{"compound": "CuGaTeSe", "space_group": "I212121, No. 24", "system": "free holes", "method": "r²SCAN + SOC", "remark": "The undoped crystal's own electrons and holes change the coefficient by 10 μV/K or more up to 10¹⁸ per cm³ at 600 K and up to 10¹⁹ at 900 K, and the second set's often at heavier doping and lower temperature too. Those values, of which some even have their sign reversed, hang on the gap, and on giving electrons and holes the same relaxation time. r2SCAN usually makes a gap too narrow. HSE06 gives these bands a gap of 1.09 eV", "900 K Seebeck coefficient when doped to 1e+18 carriers per cubic centimeter [μV K⁻¹]": -79, "900 K Seebeck coefficient when doped to 1e+19 carriers per cubic centimeter [μV K⁻¹]": 396, "900 K Seebeck coefficient when doped to 1e+20 carriers per cubic centimeter [μV K⁻¹]": 272, "900 K Seebeck coefficient when doped to 1e+21 carriers per cubic centimeter [μV K⁻¹]": 131}
{"compound": "NaBi3V2O10", "space_group": "P1, No. 1", "method": "DFT (r2SCAN)", "Bi 6s orbital occupancy per atom": 1.7, "occupied Bi 6s band centre relative to the VBM [eV]": -8.02, "Bi 6p orbital occupancy per atom": 1.3, "occupied Bi 6p band centre relative to the VBM [eV]": -3.64, "V 3d orbital occupancy per atom": 3.0, "occupied V 3d band centre relative to the VBM [eV]": -3.40}
{"compound": "Co5AgCu", "space_group": "I4mm, No. 107", "method": "SevenNet-0 (machine-learned potential)", "elastic tensor component C44 [GPa]": 63.68, "Poisson's ratio (Hill)": 0.360, "longitudinal wave speed cL in a polycrystal [km/s]": 5.277, "polycrystalline transverse sound velocity [km/s]": 2.471, "Debye temperature ΘD from the average sound velocity [K]": 360.1}
{"compound": "RaMnTeO6", "space_group": "P312", "system": "at 2 GPa", "method": "DD-r²SCANH", "maximum local spin moment [Bohr magnetons]": 2.943}
{"compound": "CrTi2S4", "space_group": "C2/m, No. 12", "method": "DFT (r2SCAN)", "Cr 3d orbital occupancy per atom": 4.8, "EF-referenced center of mass of the occupied Cr 3d partial DOS [eV]": -2.68, "Ti 3d orbital occupancy per atom": 2.8, "EF-referenced center of mass of the occupied Ti 3d partial DOS [eV]": -3.11, "S 3p orbital occupancy per atom": 4.7, "EF-referenced center of mass of the occupied S 3p partial DOS [eV]": -4.48}
{"compound": "Sr2FeRhO6", "space_group": "R-3, No. 148", "method": "r²SCAN+U", "average volume of strontium atoms by Bader partitioning [Å^3]": 15.5, "average volume of iron atoms by Bader partitioning [Å^3]": 7.2, "average volume of rhodium atoms by Bader partitioning [Å^3]": 9.8, "average volume of oxygen atoms by Bader partitioning [Å^3]": 12.1}
{"compound": "SC16 gallium arsenide", "space_group": "Pa-3, No. 205", "experiment": "GaAs (F-43m): band gap = 1.43 eV (bulk)", "method": "HISS", "calculated bandgap energy [eV]": 0.34}
{"compound": "Ba(AsF6)F", "space_group": "P-1, No. 2", "method": "DFT (r2SCAN)", "principal EFG component Vzz at the Ba site [×10²¹ V/m²]": 12.5, "asymmetry parameter η of the Ba EFG tensor": 0.93, "modulus of the barium nuclear quadrupole coupling e²Qq/h [MHz]": 71.3, "highest Ba NQR frequency [MHz]": 40.5, "principal EFG component Vzz at the As site [×10²¹ V/m²]": -0.38, "asymmetry parameter η of the As EFG tensor": 0.13}